Simulation summary

| Crystal | Case | Functional | Remark | Barrier to long-range migration in 3D [eV] |
|---|---|---|---|---|
| GaAs (gallium monoarsenide) | diffusion of As-site P via As vacancies, zinc-blende, q = -1 | HSE | this method missed its lab check | 2.39 |